Computed values

crystalline TaZrC2–a-HfO2 interface, with 7 O/nm² at the interface by r2SCAN with HSE06 band edges (remark: a learned potential made the glass; doubtful) → hole injection barrier 4.185 eV
AuMo–a-ZrO2 interface by r2SCAN with HSE06 band edges (remark: a learned potential made the glass; doubtful) → hole injection barrier 3.538 eV
largely disordered LuPt–a-HfO2 interface by r2SCAN with HSE06 band edges (remark: a learned potential made the glass; doubtful) → hole injection barrier 4.371 eV
Bi3W–a-SiO2 interface by r2SCAN with HSE06 band edges (remark: a learned potential made the glass; doubtful) → hole injection barrier 5.156 eV
amorphous Ta0.9Si0.1O1.78N0.45 on GaN by r2SCAN with hybrid band edges (remark: a learned potential made the glass) → valence band offset Ev(semiconductor) − Ev(insulator) 0.107 eV
CrNb–a-HfSiO4 interface by r2SCAN with HSE06 band edges (remark: a learned potential made the glass; doubtful) → hole injection barrier 4.784 eV
a-P0.9Tb0.1O2.4/GaN by r2SCAN with hybrid band edges (remark: a learned potential made the glass; 4f levels left out) → valence band offset Ev(semiconductor) − Ev(insulator) 0.846 eV
crystalline WAlC2 on amorphous HfO2 with 4.5 O/nm² between them by r2SCAN with HSE06 band edges (remark: a learned potential made the glass; doubtful) → hole injection barrier 4.125 eV
a-Nd0.6Sc0.4O1.09N0.27/GaN by r2SCAN with hybrid band edges (remark: a learned potential made the glass; 4f levels left out) → valence band offset Ev(semiconductor) − Ev(insulator) -0.621 eV
largely disordered AlLu–a-HfO2 interface, with 4.5 O/nm² at the interface by r2SCAN with HSE06 band edges (remark: a learned potential made the glass; doubtful) → hole injection barrier 4.51 eV
Pd(100) (Fm-3m) contact on ZnGa2O4(100) (Fd-3m) by r2SCAN+rVV10 with HSE06 band edges (remark: this method failed a lab check: a barrier's change between two metals on one substrate) → hole injection barrier 3.10 eV